Be2 Ge1 O4 (#122) by DFT-HSE06 => cell volume V (Z = 4) 241.9 Å³, volume per atom 8.640 Å³
Bi1 Nb7 (#229) by DFT-r2SCAN => cell volume V 299.0 Å³, number of atoms in the cell 16
Ir2 Ru1 W3 (#123) by PET-OMat-S (machine-learned potential) => cell volume V (Z = 1) 90.78 Å³, volume per atom 15.13 Å³
β-Mg2P2O7 (#12) by DFT-r2SCAN => cell volume V 234.5 Å³, number of formula units Z 2, volume per atom 10.66 Å³
Ta2VGe6 (C222) by DFT-r2SCAN => cell volume V (Z = 2) 279.8 Å³, volume per atom 15.54 Å³
Ag3 Au1 Co3 Rh1 (#115) by MACE-MPA-0 (machine-learned potential) => cell volume V (8 atoms) 119.1 Å³, volume per atom 14.89 Å³
Co1 Ge1 Mo1 Se6 (#29) by r2SCAN+rVV10 => cell volume V 841.0 Å³, number of atoms in the cell 36, volume per atom 23.36 Å³
HfTiZr2S8 (C2) by HSE06+D3 => cell volume V 530.5 Å³, number of formula units Z 2
B2 Cu2 S3 Se1 (#7) by DFT-HSE06 => cell volume V (16 atoms) 236.7 Å³
Cd4 Pb1 S3 Te2 (#8) by DFT-PBEsol => cell volume V 594.6 Å³, number of formula units Z 2
MnFePt6 (P4/mmm) by optB86b-vdW => cell volume V (Z = 1) 118.3 Å³
Ac1 B4 Ir4 (#87) by DFT-r2SCAN => cell volume V (18 atoms) 243.0 Å³